Simulation summary

We ran DFT-r2SCAN on β-Ge3N4 (P63/m) and found that its volume of the conventional unit cell is 172.6 Å³, its number of atoms in the cell is 14 and its volume per atom is 12.33 Å³.